Computed values

[HSE] Ta6O in C2/m: conventional cell volume (28 atoms) = 458.2 Å³, volume per atom = 16.36 Å³